First-principles data

[HSE06] SrGa2P2 (space group P63/mmc): theoretical minimum direct band gap = 1.16 eV
[PBEsol with spin–orbit coupling] D03 TaW₃: plasma frequency ω_p = 6.8 eV, root-mean-square Fermi velocity = 0.84 ×10⁶ m/s, D(E_F) including both spins = 0.41 per eV per atom, Eliashberg coupling constant λ = 0.20, transport EPC parameter = 0.21, phonon energy at 50% of the integrated transport EPC strength λ_tr = 20 meV